First-principles data

- Ba₂YAlO₅ (P2₁/m): r²SCAN cell volume (Z = 2) 289.1 Å³
- lithium fluoride (LiF): LDA unit-cell volume (8 atoms) 60.45 Å³
- FeScTaO5 (P21/c): r2SCAN+U cell volume V 411.8 Å³, number of formula units Z 4
- ScMnGe (P6̄2m): PBEsol unit cell volume 141.6 Å³, number of atoms in the cell 9
- RuPt (Pmmn): r2SCAN+SOC conventional cell volume (Z = 2) 57.47 Å³, volume per atom 14.37 Å³
- titanium triselenide (TiSe₃) (Cmcm): GFN1-xTB (tight binding) volume of the unit cell 298.2 Å³, number of formula units Z 4
- K3AlF6 (R-3): PET-MAD-S 1.6+D3(BJ) (machine-learned potential) volume of the unit cell (hexagonal axes, Z = 3) 455.9 Å³
- Ga₄ScAlN₆ (Cm): PBE cell volume (Z = 2) 288.6 Å³
- Li₂Pt (P6/mmm): PBE unit cell volume (3 atoms) 40.73 Å³
- MoSnPt₂S₈ (C2/m): PET-OMat-S (machine-learned potential) conventional cell volume (Z = 2) 530.1 Å³
- GdMnRuGa₂ (I4̄m2): PET-OMat-S (machine-learned potential) cell volume (Z = 2) 179.0 Å³, volume per atom 17.90 Å³
- LiScAgAl (F-43m): MACE-MPA-0 (machine-learned potential) unit cell volume 275.0 Å³, number of formula units Z 4
- LaSi₃ (Pmmn): HSE12s unit-cell volume (8 atoms) 156.4 Å³
- RaBaPt (F-43m): r2SCAN+rVV10 unit cell volume (12 atoms) 459.1 Å³
- CaYPd₂ (P4/mmm): HSE06 unit cell volume 88.78 Å³, number of formula units Z 1, volume per atom 22.19 Å³
- Ga₃AsBi₂ (P4/mmm): r²SCAN unit cell volume (Z = 1) 139.5 Å³